Calculated properties

We ran DFT-r2SCAN on LaCoNi4 in Cmmm, orthorhombic and found that its net magnetic moment is 3.21 μB per formula unit.